{"compound": "ordered spinel Li2MgMn3O8", "method": "r2SCAN+U", "E_above_hull [meV per atom]": 0.0, "ρ_calc [g/cc]": 4.02}
{"compound": "monoclinic CaO2", "space_group": "C2/c", "method": "r2SCAN meta-GGA", "E_above_hull [meV per atom]": 0.0, "cohesive energy per atom [eV/atom]": 4.75, "ρ_calc [g/cc]": 3.15, "measured": "CaO2 (I4/mmm): density = 3.23 g/cm³"}
{"compound": "cubic BiIrZr", "space_group": "F-43m", "method": "r2SCAN meta-GGA", "E_above_hull [meV per atom]": 0.0, "cohesive energy per atom [eV/atom]": 5.82, "ρ_calc [g/cc]": 12.23, "SOC-corrected formation energy [eV/atom]": -0.725}
{"compound": "orthorhombic AuGe4Rb3", "space_group": "Pmmn", "method": "r2SCAN meta-GGA", "E_above_hull [meV per atom]": 0.0, "cohesive energy per atom [eV/atom]": 2.96, "ρ_calc [g/cc]": 4.64, "SOC-corrected formation energy [eV/atom]": -0.315}
{"compound": "triclinic BaCdF8Zn2", "space_group": "P-1", "method": "r2SCAN meta-GGA", "E_above_hull [meV per atom]": 83, "cohesive energy per atom [eV/atom]": 3.99, "ρ_calc [g/cc]": 5.01}
{"compound": "orthorhombic Cs2FeNiS4", "space_group": "Fddd", "method": "r2SCAN+rVV10", "E_above_hull [meV per atom]": 48, "cohesive energy per atom [eV/atom]": 3.91, "ρ_calc [g/cc]": 3.74}
{"compound": "orthorhombic Ga3ITe3", "space_group": "Pnma", "method": "r2SCAN+rVV10", "E_above_hull [meV per atom]": 0.0, "cohesive energy per atom [eV/atom]": 3.05, "ρ_calc [g/cc]": 5.31, "SOC-corrected formation energy [eV/atom]": -0.457}
{"compound": "monoclinic B5LiO10Pb2", "space_group": "P2_1/m", "method": "r2SCAN meta-GGA", "E_above_hull [meV per atom]": 0.0, "cohesive energy per atom [eV/atom]": 6.03, "ρ_calc [g/cc]": 5.17, "SOC-corrected formation energy [eV/atom]": -2.296}
{"compound": "CsBeF3", "space_group": "Pnma", "method": "r2SCAN meta-GGA", "E_above_hull [meV per atom]": 0.0, "cohesive energy per atom [eV/atom]": 4.81, "ρ_calc [g/cc]": 3.62}
{"compound": "orthorhombic F5N2Nb", "space_group": "Imm2", "method": "r2SCAN+rVV10", "E_above_hull [meV per atom]": 61, "cohesive energy per atom [eV/atom]": 5.07, "ρ_calc [g/cc]": 2.80}
{"compound": "monoclinic AsBaGa", "space_group": "Cm", "method": "r2SCAN+rVV10", "E_above_hull [meV per atom]": 116, "cohesive energy per atom [eV/atom]": 3.66, "ρ_calc [g/cc]": 5.48}
{"compound": "orthorhombic N3Na3Os", "space_group": "Cmcm", "method": "r2SCAN meta-GGA", "E_above_hull [meV per atom]": 0.0, "cohesive energy per atom [eV/atom]": 3.94, "ρ_calc [g/cc]": 4.49, "SOC-corrected formation energy [eV/atom]": -0.264}
{"compound": "Rb2PbMgCl6", "space_group": "Fm-3m", "method": "r2SCAN+rVV10", "E_above_hull [meV per atom]": 47, "cohesive energy per atom [eV/atom]": 3.46, "ρ_calc [g/cc]": 3.47, "SOC-corrected formation energy [eV/atom]": -1.987}
{"compound": "cubic Cl6Cs2Mo", "space_group": "Fm-3m", "method": "r2SCAN+U+rVV10", "E_above_hull [meV per atom]": 0.0, "ρ_calc [g/cc]": 3.60}
{"compound": "Ag4ZrS4", "space_group": "I-42m", "method": "r2SCAN meta-GGA", "E_above_hull [meV per atom]": 51, "cohesive energy per atom [eV/atom]": 3.85, "ρ_calc [g/cc]": 5.18}
{"compound": "USnS3", "space_group": "Pnma", "method": "r2SCAN+rVV10", "E_above_hull [meV per atom]": 67, "cohesive energy per atom [eV/atom]": 4.96, "ρ_calc [g/cc]": 5.52, "SOC-corrected formation energy [eV/atom]": -1.222}
{"compound": "orthorhombic P10Sr11", "space_group": "Immm", "method": "r2SCAN+rVV10", "E_above_hull [meV per atom]": 29, "cohesive energy per atom [eV/atom]": 3.96, "ρ_calc [g/cc]": 3.82}
{"compound": "rhombohedral Ac3K4NdS8", "space_group": "R-3m", "method": "r2SCAN+rVV10", "remark": "4f levels left out", "E_above_hull [meV per atom]": 6, "ρ_calc [g/cc]": 4.30, "SOC-corrected formation energy [eV/atom]": -2.162}
{"compound": "HfAt2O7", "space_group": "Cmcm", "method": "r2SCAN meta-GGA", "E_above_hull [meV per atom]": 23, "ρ_calc [g/cc]": 7.44, "SOC-corrected formation energy [eV/atom]": -1.232}
{"compound": "triclinic C14H14N4O2", "space_group": "P-1", "method": "r2SCAN+rVV10", "E_above_hull [meV per atom]": 200, "cohesive energy per atom [eV/atom]": 5.01, "ρ_calc [g/cc]": 1.49}
{"compound": "monoclinic Pb6PoS5", "space_group": "C2/m", "method": "r2SCAN+rVV10", "E_above_hull [meV per atom]": 39, "cohesive energy per atom [eV/atom]": 3.61, "ρ_calc [g/cc]": 8.01, "SOC-corrected formation energy [eV/atom]": -0.456}
{"compound": "monoclinic ClO3Tc", "space_group": "P2_1/c", "method": "r2SCAN+rVV10", "E_above_hull [meV per atom]": 0.0, "cohesive energy per atom [eV/atom]": 4.57, "ρ_calc [g/cc]": 3.36}
{"compound": "rhombohedral BaHgO8Se2", "space_group": "R-3", "method": "r2SCAN meta-GGA", "E_above_hull [meV per atom]": 27, "cohesive energy per atom [eV/atom]": 3.73, "ρ_calc [g/cc]": 5.77, "SOC-corrected formation energy [eV/atom]": -1.203}
{"compound": "monoclinic CrF5Pb", "space_group": "C2/c", "method": "r2SCAN+U", "E_above_hull [meV per atom]": 40, "ρ_calc [g/cc]": 5.48, "SOC-corrected formation energy [eV/atom]": -2.770}
{"compound": "Cd2IBr3", "space_group": "C2/m", "method": "r2SCAN+rVV10", "E_above_hull [meV per atom]": 8, "cohesive energy per atom [eV/atom]": 2.38, "ρ_calc [g/cc]": 5.31, "SOC-corrected formation energy [eV/atom]": -0.948}
{"compound": "Ca2CoWO6", "space_group": "P21/c", "method": "r2SCAN+U", "E_above_hull [meV per atom]": 0.0, "ρ_calc [g/cc]": 5.97}
{"compound": "monoclinic Bi2MnNiO6", "space_group": "P2_1/c", "method": "r2SCAN+U", "E_above_hull [meV per atom]": 19, "ρ_calc [g/cc]": 8.99, "SOC-corrected formation energy [eV/atom]": -1.394}
{"compound": "cubic HPoRb3", "space_group": "Pm-3m", "method": "r2SCAN+rVV10", "E_above_hull [meV per atom]": 0.0, "cohesive energy per atom [eV/atom]": 2.25, "ρ_calc [g/cc]": 4.36, "SOC-corrected formation energy [eV/atom]": -0.752}
{"compound": "orthorhombic Ba2MgS5Th", "space_group": "Cmc2_1", "method": "r2SCAN+rVV10", "E_above_hull [meV per atom]": 43, "cohesive energy per atom [eV/atom]": 5.35, "ρ_calc [g/cc]": 4.75, "SOC-corrected formation energy [eV/atom]": -2.243}
{"compound": "triclinic F6GeK2V", "space_group": "P-1", "method": "r2SCAN+U", "E_above_hull [meV per atom]": 187, "ρ_calc [g/cc]": 3.44}
{"compound": "CsLiNp2Se4", "space_group": "Cmcm", "method": "r2SCAN+rVV10", "E_above_hull [meV per atom]": 0.0, "cohesive energy per atom [eV/atom]": 4.64, "ρ_calc [g/cc]": 6.59, "SOC-corrected formation energy [eV/atom]": -1.662}
{"compound": "K4V2O3(SO4)4", "space_group": "P-1", "method": "r2SCAN meta-GGA", "E_above_hull [meV per atom]": 0.0, "cohesive energy per atom [eV/atom]": 4.69, "ρ_calc [g/cc]": 2.60}